Computed values

Within r²SCAN+rVV10, amorphous Ge5Te66Se29 (remark: a learned potential made the glass) is found to have a density ρ of 5.30 g/cc.